Calculated properties

compound; symmetry; case; functional; remark; result
S3SeSn3; P2_1/m, monoclinic; -; r2SCAN+rVV10; -; "C44 13.1 GPa; C55 17.8 GPa; C66 21.0 GPa; C15 4.5 GPa; C25 -0.7 GPa; C35 6.2 GPa"
AsMgPSi; I2_12_12_1, orthorhombic; O_P; r2SCAN with HSE06 band edges; -; "charge-state transition level (+1/0) referenced to the VBM 0.96 eV; charge-state transition level (+1/0) under the CBM 0.93 eV; charge-state transition level (0/−1) referenced to the VBM 1.20 eV; charge-state transition level (0/−1) under the CBM 0.69 eV"
Cu3La4Sb8; P-4m2, tetragonal; 121Sb Mössbauer spectroscopy; r2SCAN+rVV10; -; average isomer shift relative to InSb 0.00 mm/s
RhPt12Cu3; P4/mmm; -; r2SCAN meta-GGA; -; net magnetic moment μ 0.14 μB per atom
Ca3InN3; P6_3/m, hexagonal; -; r2SCAN + SOC; -; "spin-orbit-induced spin splitting in the valence band 0.00 meV; linear spin-splitting coefficient for holes 0.00 eV Å; CB spin splitting 0.00 meV; linear spin-splitting coefficient of the conduction band 0.00 eV Å"
Ru4NiPdAl4; Amm2; -0.5% uniaxial strain along [001]; DFT (PBEsol); -; "distance from aluminum to the furthest atom in its first coordination sphere 2.564 Å; average lateral strain 0.200 %"
GeInNaS4; Cmcm, orthorhombic; -; r2SCAN+rVV10; -; "modulus of the indium nuclear quadrupole coupling e²Qq/h 124 MHz; highest-frequency In NQR line 20.7 MHz; electric field gradient Vzz at Ge 1.64 ×10²¹ V/m²; electric field gradient asymmetry η at the germanium nucleus 0.60; modulus of the germanium nuclear quadrupole coupling e²Qq/h 7.76 MHz; highest-frequency Ge NQR line 1.25 MHz"
Ir2Si in contact with Si(111), with Se segregation; -; -; r2SCAN meta-GGA; -; specific interfacial energy -0.08 J/m²
AlNiRuTi; F-43m, cubic; -; r2SCAN+rVV10; -; "mean density of states in a window of roughly ±0.2 eV centred on EF 0.713 states/eV per atom; average Fermi velocity 3.393 10⁵ m/s"
Ag2F7FeNi; Imma, orthorhombic; -; r2SCAN+U and HSE06; -; wavenumber of the highest-lying longitudinal polar phonon 585 cm^-1
CrMg30O32V; P4/mmm, tetragonal; -; r2SCAN+U; the magnetic order is undecided; net magnetic moment μ 0.02 μB per atom
NiY2Zn16; R3m, rhombohedral; -; r2SCAN meta-GGA; -; N(EF) 0.35 per eV per atom
CaPPt; I4_1md, tetragonal; -; DFT (PBEsol); -; V/N 19.1 Å³/atom
Zr5MnZn4; P4/mmm; -; r2SCAN meta-GGA; -; net magnetic moment μ 0.00 μB per atom
OsSbSe; P2_1/c, monoclinic; -; r2SCAN + SOC; The undoped crystal's own electrons and holes change the coefficient by 10 μV/K or more up to 10¹⁸ per cm³ at 900 K, and the second set's often at heavier doping and lower temperature too. Those values hang on the gap, and on giving electrons and holes the same relaxation time. r2SCAN usually makes a gap too narrow. HSE06 gives these bands a gap of 1.63 eV; "S (undoped, 600 K) 152 μV/K; S (undoped, 900 K) 67 μV/K"
Cl6RbTl5; C2/m, monoclinic; -; r2SCAN+rVV10; -; "C44 16.2 GPa; C55 16.2 GPa; C66 9.2 GPa; C15 -9.9 GPa; C25 9.9 GPa; C35 0.0 GPa"
CaScAl6; P4/mmm; -1.5% biaxial strain in the (001) plane; r2SCAN meta-GGA; -; V/N 17.8 Å³/atom
Ag2Au4Ga3In3O12; C2/m, monoclinic; -; HSE06 hybrid DFT; -; net magnetic moment μ 0.00 μB per atom
CoRh4Sc5; P4/mmm, tetragonal; -; r2SCAN meta-GGA; -; "d ln μ/d ln V of the magnetic moment μ 2.23; bulk modulus B 139 GPa"
B3IrMo3; Cmcm, orthorhombic; -; r2SCAN meta-GGA; -; "interband ε2 at 0.5 eV 91; interband ε2 at 0.75 eV 72; interband ε2 at 1 eV 59; interband ε2 at 1.25 eV 47; interband ε2 at 1.5 eV 41; interband ε2 at 2 eV 29"
Cu2GaNiS4; I-42m, tetragonal; -; r2SCAN meta-GGA; -; V/N 17.9 Å³/atom
HgI4Nb; C2/m, monoclinic; -; r2SCAN+rVV10; -; E_form -0.64 eV atom⁻¹
CuMgPtTi; F-43m, cubic; -; SOGGA11; -; lowest Γ-point phonon frequency excluding acoustic modes (imaginary reported as negative) 86.40 cm^-1
C14H20CoCuN4O12; P-1; (10-2) surface, ending in half a plane of H2O2 over H; r2SCAN+rVV10; -; surface energy 0.23 J/m²
F2La2OSe; R-3m, rhombohedral; Zr_La, site 6c at 0 0 0.13; r2SCAN with HSE06 band edges; further charges may be stable; "charge-state transition level (+1/−1) referenced to the VBM 3.20 eV; charge-state transition level (+1/−1) under the CBM 0.56 eV"
AlCr2O6V; R3, rhombohedral; -; HSE06 hybrid DFT; -; "magnitude of the largest Cr magnetic moment within atomic spheres 2.43 μB; magnitude of the largest V magnetic moment within atomic spheres 1.52 μB"
Mg2S2SeZn; Cmc2_1, orthorhombic; V_Se; r2SCAN with HSE06 band edges; -; "zero-phonon line (ZPL) for electron capture at q = +1 1.95 eV; relaxation energy for electron capture in charge state +1 1.18 eV; average phonon energy for electron capture in charge state +1 18 meV; lower bound on the Huang–Rhys factor S for electron capture in charge state +1 66.2; classical nonradiative multiphonon (NMP) barrier for electron capture in charge state +1 0.13 eV; Eem (radiative e⁻ capture, initial charge +1) 0.77 eV"
CuMnIn4S8; R3m; at 300 K; r2SCAN meta-GGA; -; "median mean free path Λ of thermal energy carriers 69 nm; median speed of heat-carrying phonons 2.5 km/s; κ-weighted median phonon relaxation time 23 ps"
Ni0.746Co0.254; Fm-3m; random alloy; r2SCAN meta-GGA; -; "mean absolute spin magnetic moment within Ni atomic spheres 0.79 μB; mean absolute spin magnetic moment within Co atomic spheres 2.00 μB"
Au2Br11Cs3; P2_1/c, monoclinic; (010) slab, outermost layer Br, subsurface half a plane of Br, Br, Cs, Br, Br, Au, half a plane of Br and Cs; r2SCAN+rVV10; -; vertical relaxation of surface bromine (negative towards the centre of the slab) -0.11 Å
W3MnB4; Pmm2; -; r2SCAN meta-GGA; -; "interband ε2 at 0.5 eV 55; interband ε2 at 0.75 eV 51; interband ε2 at 1 eV 45; interband ε2 at 1.25 eV 35; interband ε2 at 1.5 eV 31; interband ε2 at 2 eV 23"
Ir2LaTaZr; I-4m2, tetragonal; -; r2SCAN meta-GGA; -; "electric field gradient Vzz at La 7.66 ×10²¹ V/m²; electric field gradient asymmetry η at the lanthanum nucleus 0.00; modulus of the lanthanum nuclear quadrupole coupling e²Qq/h 38.2 MHz; highest-frequency La NQR line 8.18 MHz; electric field gradient Vzz at Zr 12.2 ×10²¹ V/m²; electric field gradient asymmetry η at the zirconium nucleus 0.00"